formula; space group; functional; states at the Fermi level [per eV per atom]
IrV3Te8; C2/m; r²SCAN+rVV10; 0.37
TiTaC; C2/m; DFT-r2SCAN; 0.48
NbIr; Pmma; DFT-r2SCAN; 0.76
CePuMn2As2O2; P4mm; DFT-r2SCAN; 0.29
Y4PdSn3; Pmm2; DFT-r2SCAN; 0.62
Ca3Pt4Si4; Immm; DFT-r2SCAN; 0.38
SrNbO3; R-3c; DFT-r2SCAN; 0.25
Hf3Zn5; Cmcm; DFT-r2SCAN; 0.51
Ca4Al; Ibam; DFT-r2SCAN; 1.07
Ti11Co4Pt9; P2/m; DFT-r2SCAN; 0.59
TiRh3; P63/mmc; DFT-r2SCAN; 0.76
Sr6P3F; Cmc21; r²SCAN+rVV10; 0.33
Mn2S3; C2/m; DFT-r2SCAN; 0.26
Cs8Au5H; I-4; DFT-r2SCAN; 0.95
LaPdAgZn; R3m; DFT-r2SCAN; 0.53
Zr4Fe7Si6; Im-3m; DFT-r2SCAN; 0.42
Ag2Br3; C2/m; r²SCAN+rVV10; 0.57
La2Au4Al3Si; P-4m2; DFT-r2SCAN; 0.51
SrYNiTe3; C2/m; r²SCAN+rVV10; 0.26
Sr2Pd4InSb3; P-4m2; DFT-r2SCAN; 0.52
InTiS2; P3m1; r²SCAN+rVV10; 0.52
Li8PbSn2; R-3m; DFT-r2SCAN; 0.18
Ba4AgIn3; P4/mmm; DFT-r2SCAN; 0.71
YPSe; Pnma; DFT-r2SCAN; 0.007
Y5Ir4Ag; P4/mmm; DFT-r2SCAN; 0.32
Ta2Nb5Ir; I4/mmm; DFT-r2SCAN; 0.64
Au4Ga2Sn; Cmmm; DFT-r2SCAN; 0.35
Fe6RhPd12; R-3; DFT-r2SCAN; 0.65
CuSnP; P-6m2; DFT-r2SCAN; 0.23
Mg2Rh12As7; P-6; DFT-r2SCAN; 0.47
NiCu2Zn9; P-1; DFT-r2SCAN; 0.24
YV2Ga4; I4/mmm; DFT-r2SCAN; 0.51